tetragonal La₂O₂BrCl (P4mm) by r2SCAN -> formation energy per atom -3.40 eV/atom
U3Pt2Si4 (P-62m), no spin by r2SCAN -> average volume per atom 18.4 Å³ per atom
center formed by B→C substitution at (0,1) and (1,2), N→C at (0,1) and (1,2), N→O at (-1,1) and B→Be at (-1,1) in (+1, 0)%-strained hexagonal BN by ΔSCF with r2SCAN (spin-purified singlet) -> ZPL 2.820 eV
monoclinic Ca₃Si₄ (calcium silicide) (C2/c) by r2SCAN -> calculated density 2.46 g/cm3, cohesive energy of the solid 4.07 eV/atom, total density of states (TDOS) at E_F 0.403 per eV per atom
tetragonal Sr₄Bi₂O (strontium bismuth oxide) (I4mm) by r2SCAN+rVV10 -> average volume per atom 31.2 Å³ per atom
Sn2ZrTiO6 (R3m) by r2SCAN+rVV10 -> Debye temperature (elastic) 391.1 K
trigonal Li₂CeI₆ (lithium cerium iodide) (P3̄1m) by HSE06 -> calculated smallest direct gap 1.89 eV
tetragonal HfCuGe₂ (hafnium copper germanide) (P4/nmm) by r2SCAN -> calculated density 9.97 g/cm3, ΔE vs. competing phases -3 meV/atom, cohesive energy of the solid 4.92 eV/atom, total density of states (TDOS) at E_F 0.36 per eV per atom
tetragonal In₃P₂As (I4̄m2) by mBJ -> calculated energy band gap 1.24 eV
isoferroplatinum (FePt₃) by r2SCAN -> rms electron velocity at the Fermi level 3.70 10⁵ m/s
VSbO4 (Cc) by r2SCAN+rVV10 (remark: without LO-TO splitting) -> highest phonon wavenumber at q = 0 (without LO–TO splitting) 934 cm⁻¹
orthorhombic BaVO₃F (Pnma) by r2SCAN -> calculated density 4.59 g/cm3, ΔE vs. competing phases 38 meV/atom, cohesive energy of the solid 5.82 eV/atom